Task: estimate the revPBE result for chalcopyrite copper indium ditelluride.
Answer: cell volume V (Z = 4) 515.2 Å³

Task: estimate the PBEsol result for Ru3Ir2Cu2 (space group R-3m).
Answer: cell volume V (hexagonal axes, Z = 3) 276.7 Å³

Q: What does PBEsol give for ilmenite LN?
A: The cell volume V (hexagonal axes, Z = 6) is 331.3 Å³.

Task: estimate the r2SCAN result for CsMgSb (space group P213).
Answer: cell volume V 479.9 Å³ and number of atoms in the cell 12

Q: What does HISS give for Pd5AgSi (space group P4/mmm)?
A: The cell volume V is 107.7 Å³ and the number of atoms in the cell is 7.

Task: estimate the r2SCAN result for YPtZn3 (space group Cmcm).
Answer: cell volume V 359.0 Å³, number of atoms in the cell 20 and volume per atom 17.95 Å³

Task: estimate the PBEsol result for MgAu2Se4 (space group I41/a).
Answer: cell volume V (28 atoms) 606.3 Å³

Q: What does r2SCAN+rVV10 give for Li2W5S12 (space group P2)?
A: The cell volume V is 416.9 Å³ and the number of formula units Z is 1.

Task: estimate the rev-vdW-DF2 result for Pt6AuSb (space group Fm-3m).
Answer: cell volume V 522.2 Å³ and number of formula units Z 4

Q: What does PBE give for Ba2CaSn3O9 (space group Amm2)?
A: The cell volume V is 424.6 Å³, the number of atoms in the cell is 30 and the volume per atom is 14.15 Å³.

Q: What does PBEsol give for Ru3Sb4 (space group C2/m)?
A: The cell volume V (Z = 2) is 273.7 Å³.

Task: estimate the r2SCAN+rVV10 result for Pb(BF4)Cl (space group Pmn21).
Answer: cell volume V 201.9 Å³ and number of atoms in the cell 14

Q: What does PBE give for LiZrCoSn (space group F-43m)?
A: The cell volume V (Z = 4) is 250.2 Å³.

Q: What does PBEsol give for TaPt2 (space group Immm)?
A: The cell volume V is 93.34 Å³, the number of atoms in the cell is 6 and the volume per atom is 15.56 Å³.

Q: What does HSE06 give for NaAg4Cl5 (space group I4/mmm)?
A: The cell volume V (Z = 2) is 441.7 Å³ and the volume per atom is 22.08 Å³.

Q: What does PBEsol give for La3Mg4Tb (space group P4/mmm)?
A: The cell volume V is 232.4 Å³ and the number of formula units Z is 1.